Computed values

Crystal, Symmetry, Case, Theory, Remark, Result
ScMo5, Cmmm, -, r2SCAN, "metallic, and in good metals electrons carry most of the heat", electronic heat conductivity λe at 300 K by the Wiedemann–Franz–Lorenz law 81 W/mK; Pugh's ratio B/G 2.22; longitudinal sound velocity vL 6.15 km s⁻¹; shear-wave speed cs 3.26 km s⁻¹; Debye-averaged speed of sound 3.64 km s⁻¹; Debye temperature 429 K; κ_min 1.1 W/mK
Hf1 Mg2 O6 Ti1, R3, [0001] axis strained uniaxially by +0.75%, r2SCAN, -, lowest q = 0 optical phonon frequency ν_opt (minus sign if imaginary) 191.2 cm-1; mean high-frequency relative permittivity 4.327; static refractive index n(0) averaged over directions 2.080; refractive index difference ne − no -0.045
MgMnGa2, P4/mmm, (111) surface, r2SCAN, -, E_vac − EF 3.87 eV
O8 Sc1 V2 Y1, I4̄, "biaxial ε∥ = -0.75%, (001) plane", PBEsol, -, lowest q = 0 optical phonon frequency ν_opt (minus sign if imaginary) 151.6 cm-1; mean high-frequency relative permittivity 5.598; static refractive index n(0) averaged over directions 2.366; refractive index difference ne − no -0.133